DFT results

Compound; Symmetry; Method; Remark; Result
ordered Sn₀.₂₅Ge₀.₁₂₅Si₀.₆₂₅; P-42m; DFT (LDA); -; conventional cell volume (8 atoms) 182.7 Å³
Mo3InSe3; P63/m; PET-OMat-S (machine-learned potential); -; "unit cell volume 321.5 Å³; number of atoms in the cell 14"
CoTe; P6₃/mmc; DFT (r2SCAN); -; cell volume (Z = 2) 68.95 Å³
Ga₂In₃P₂Sb₃; R3m; DFT (PBEsol); -; unit cell volume (hexagonal axes, 30 atoms) 855.1 Å³
Ni₂Zr₂GeSi; P4mm; DFT (r2SCAN); -; "volume of the unit cell 92.61 Å³; number of formula units Z 1; volume per atom 15.43 Å³"
MnAg₆F₁₂; R-3; DFT (r2SCAN); -; "cell volume V (hexagonal axes, 57 atoms) 828.2 Å³; volume per atom 14.53 Å³"
SnMo₃S₈; Imm2; r²SCAN+D3(BJ)-ATM; -; "volume of the unit cell 465.3 Å³; number of atoms in the cell 24"
Ba₃C₄N₂; P2₁/c; DFT (r2SCAN); -; "volume of the unit cell 356.4 Å³; number of atoms in the cell 18"
ZnCd₃Se₄; I-42m; DFT (r2SCAN); -; "unit-cell volume 434.7 Å³; number of formula units Z 2; volume per atom 27.17 Å³"
Sn₃HfS₈; P-3m1; r²SCAN+D3(BJ); -; "unit-cell volume 275.8 Å³; number of formula units Z 1"
TiTaC; Pmmn; DFT (r2SCAN); -; "unit cell volume 80.50 Å³; number of atoms in the cell 6; volume per atom 13.42 Å³"
wurtzite SiGe; P63mc; DFT (PBEsol); -; "unit-cell volume 84.82 Å³; number of formula units Z 2"
Li2MgSb2O7; I4/mmm; SevenNet-l3i5+D3(BJ) (machine-learned potential); -; "cell volume V 275.3 Å³; number of formula units Z 2"
Ga2Al2PN3; P3m1; DFT (r2SCAN); -; "unit cell volume 104.3 Å³; number of formula units Z 1; volume per atom 13.04 Å³"
Ta₃Al₃N₈; P-6; CHGNet 0.3.0 (machine-learned potential); -; "cell volume 199.0 Å³; number of atoms in the cell 14"
bismuthinite (Bi2S3); Pnma; vdW-DF2; -; "conventional cell volume 579.2 Å³; number of atoms in the cell 20; volume per atom 28.96 Å³"
alpha-Sn; Fd-3m; LAK; -; "conventional cell volume 304.4 Å³; number of atoms in the cell 8; volume per atom 38.05 Å³"
Ga₅As₄Sb; Imm2; DFT (r2SCAN); -; "volume of the unit cell 477.8 Å³; number of formula units Z 2"
AlMn₆BSb; P-6; DFT (PBE); -; "conventional cell volume (9 atoms) 113.2 Å³; volume per atom 12.58 Å³"
SnCoO₃; R-3; rigid-ion Morse (force field); -; "volume of the conventional unit cell (hexagonal axes) 344.7 Å³; number of atoms in the cell 30; volume per atom 11.49 Å³"
HfTi2GeO8; I-42m; DFT (r2SCAN); -; volume of the unit cell (Z = 2) 241.4 Å³
Cd₃HgS₃Se; R3m; DFT (LDA); -; "cell volume (hexagonal axes) 601.4 Å³; number of formula units Z 3"
NiMo₂TiGe₈; Pm; DFT (PBEsol); -; "cell volume V (12 atoms) 188.5 Å³; volume per atom 15.71 Å³"
BaPd2Zn2; I4/mmm; DFT (r2SCAN); -; unit cell volume (Z = 2) 208.9 Å³
MnCoNi₃MgO₇; C2/m; hybrid DFT (HSE06); -; "unit-cell volume 500.8 Å³; number of formula units Z 4"
L11 PtAg; R-3m; CHGNet 0.3.0 (machine-learned potential); -; "cell volume V (hexagonal axes, 6 atoms) 99.28 Å³; volume per atom 16.55 Å³"
double perovskite Cs2NaScCl6; Fm-3m; DFT (PBE); -; "volume of the conventional unit cell 1211 Å³; number of formula units Z 4; volume per atom 30.28 Å³"
TiSi₃O₈; C2; MACE-MPA-0+D3(BJ) (machine-learned potential); -; cell volume V (24 atoms) 386.3 Å³
Co₄Ta₃Ge₄; Immm; PET-OMat-S (machine-learned potential); -; volume of the unit cell (Z = 2) 307.1 Å³
MgB2H8; P-3m1; PBE+D3(BJ); doubtful; "unit cell volume 101.0 Å³; number of formula units Z 1"
Al₆Cu₆Y; Immm; DFT (r2SCAN); -; "unit cell volume 370.8 Å³; number of atoms in the cell 26; volume per atom 14.26 Å³"
VFeO₃F; Cc; r²SCAN+U; -; "unit cell volume (Z = 4) 254.4 Å³; volume per atom 10.60 Å³"